First-principles data

| formula | symmetry | system | theory | result |
|---|---|---|---|---|
| A15 IrV3 | - | at T = 300 K | DFT (r2SCAN) | cubic-to-harmonic force ratio in percent at classical thermal displacements 9; four-phonon percentage of the total scattering rate of heat-carrying phonons 4; tunnelling contribution as a percentage of thermal conductivity 1 |
| VCaP4O12 | No. 15 | at T = 300 K | r2SCAN+U | cubic-to-harmonic force ratio in percent at classical thermal displacements 13 |
| AcTiAsO2 | Cmcm | at 600 K | DFT (r2SCAN) | cubic-to-harmonic force ratio in percent at classical thermal displacements 24; four-phonon percentage of the total scattering rate of heat-carrying phonons 26; tunnelling contribution as a percentage of thermal conductivity 14 |
| CrGaSe3 | No. 36 | at T = 300 K | r2SCAN+rVV10 | cubic-to-harmonic force ratio in percent at classical thermal displacements 17; four-phonon percentage of the total scattering rate of heat-carrying phonons 5; tunnelling contribution as a percentage of thermal conductivity 0.00 |
| SnRhAgS4 | No. 74 | at T = 300 K | DFT (r2SCAN) | cubic-to-harmonic force ratio in percent at classical thermal displacements 16; four-phonon percentage of the total scattering rate of heat-carrying phonons 8; tunnelling contribution as a percentage of thermal conductivity 3 |
| ZnTbCsSe3 | No. 63 | at T = 300 K | r2SCAN+rVV10 | cubic-to-harmonic force ratio in percent at classical thermal displacements 21; four-phonon percentage of the total scattering rate of heat-carrying phonons 14; tunnelling contribution as a percentage of thermal conductivity 5 |
| Ca2P2S6 | P21/c | at 300 K | DFT (r2SCAN) | cubic-to-harmonic force ratio in percent at classical thermal displacements 16; four-phonon percentage of the total scattering rate of heat-carrying phonons 14; tunnelling contribution as a percentage of thermal conductivity 16 |
| IrAlBiO6 | No. 163 | at T = 600 K | DFT (r2SCAN) | cubic-to-harmonic force ratio in percent at classical thermal displacements 20; four-phonon percentage of the total scattering rate of heat-carrying phonons 14; tunnelling contribution as a percentage of thermal conductivity 20 |
| V3BaO8 | No. 2 | at T = 300 K | r2SCAN+U | cubic-to-harmonic force ratio in percent at classical thermal displacements 15; four-phonon percentage of the total scattering rate of heat-carrying phonons 6; tunnelling contribution as a percentage of thermal conductivity 14 |
| K2B2Se7 | C2/c | at 300 K | r2SCAN+rVV10 | cubic-to-harmonic force ratio in percent at classical thermal displacements 18; four-phonon percentage of the total scattering rate of heat-carrying phonons 10; tunnelling contribution as a percentage of thermal conductivity 17 |
| RuZnMg2O6 | No. 146 | at T = 600 K | DFT (r2SCAN) | cubic-to-harmonic force ratio in percent at classical thermal displacements 25; four-phonon percentage of the total scattering rate of heat-carrying phonons 28; tunnelling contribution as a percentage of thermal conductivity 36 |
| MnNaP | No. 129 | at T = 600 K | DFT (r2SCAN) | cubic-to-harmonic force ratio in percent at classical thermal displacements 27; four-phonon percentage of the total scattering rate of heat-carrying phonons 14; tunnelling contribution as a percentage of thermal conductivity 6 |